First-principles data

* Ba8Y3BiSb4O24 (space group No. 221): r²SCAN+rVV10 net magnetic moment 0.00 μB/formula unit
* Ti4Mn4VFe3Al4 (space group No. 215): GGA-PBEsol (remark: doubtful; another spin order may be lower) net magnetic moment 4.69 μB/formula unit
* InSe3 (space group No. 1): r²SCAN+rVV10 net magnetic moment 0.00 μB/formula unit
* CoAg2Cu (space group No. 99): GGA-PBEsol (remark: another spin order may be lower) net magnetic moment 1.71 μB/formula unit
* Tl2PtI6 (space group P4/mnc): r²SCAN+rVV10 net magnetic moment 0.00 μB/formula unit
* rhombohedral CrCl3: rev-vdW-DF2 net magnetic moment 3.0 μB/formula unit
* L10 NiPt (space group P4/mmm): v2-sregTM net magnetic moment 1.08 μB/formula unit
* Mg2Zn11 (space group No. 200): r2SCAN meta-GGA net magnetic moment 0.00 μB/formula unit
* Zn2CrP2O9 (space group No. 5): r2SCAN meta-GGA (remark: another spin order may be lower) net magnetic moment 2.00 μB/formula unit
* brannerite-type MnV2O6 (space group C2/m): r²SCAN50 net magnetic moment 5.00 μB/formula unit
* Hg2Mn2N (space group No. 65): GGA-PBE net magnetic moment 0.00 μB/formula unit
* TlCuP2S6 (space group R3): r²SCAN+rVV10 net magnetic moment 0.00 μB/formula unit
* Ge4TeSe3 (space group No. 160): r²SCAN+rVV10 net magnetic moment 0.00 μB/formula unit
* Cu4Si3 (space group P-4m2): r2SCAN meta-GGA net magnetic moment 0.00 μB/formula unit
* K2B4N4S (space group No. 194): r2SCAN meta-GGA net magnetic moment 0.00 μB/formula unit
* AlSbO4 (space group Pbcn): r2SCAN meta-GGA net magnetic moment 0.00 μB/formula unit